compound & symmetry & method & remark & result \\
\hline
Ni2PdSn & Fm-3m, No. 225 & r²SCAN & - & conventional cell volume (Z = 4) 220.0 Å³; volume per atom 13.75 Å³ \\
ordered Cs0.5Rb0.5BiO2 & C2, No. 5 & r²SCAN & - & conventional cell volume (16 atoms) 369.6 Å³; volume per atom 23.10 Å³ \\
In5Mg6 & Cmmm, No. 65 & r²SCAN & - & conventional cell volume 525.4 Å³; number of atoms in the cell 22 \\
NiCN2 & P63/mmc & CHGNet 0.3.0 (machine-learned potential) & not the ground state & conventional cell volume (8 atoms) 78.42 Å³; volume per atom 9.803 Å³ \\
Cs2TaSBr5 & I4mm & r²SCAN & - & conventional cell volume (Z = 2) 634.1 Å³; volume per atom 35.23 Å³ \\
AuO32Sr16Zr7 & P1, No. 1 & r2SCAN0 & - & conventional cell volume (Z = 1) 857.9 Å³ \\
ordered Ta0.5Nb0.5P & P-6, No. 174 & PET-MAD-S 1.6 (machine-learned potential) & - & conventional cell volume (12 atoms) 217.9 Å³; volume per atom 18.16 Å³ \\
titanyl sulfate & Pnma, No. 62 & r2SCAN+rVV10 & - & conventional cell volume (28 atoms) 381.4 Å³ \\
AlTc2 & I4/mmm, No. 139 & r²SCAN & - & conventional cell volume (Z = 2) 83.46 Å³; volume per atom 13.91 Å³ \\
Cl2HK3 & P-3m1, No. 164 & r²SCAN & - & conventional cell volume (6 atoms) 171.7 Å³ \\
BeHg3Se2Te2 & Pmm2, No. 25 & rSCAN & - & conventional cell volume (8 atoms) 232.4 Å³ \\
LuZr3 & P4/mmm, No. 123 & vdW-DF-cx & - & conventional cell volume (4 atoms) 93.92 Å³ \\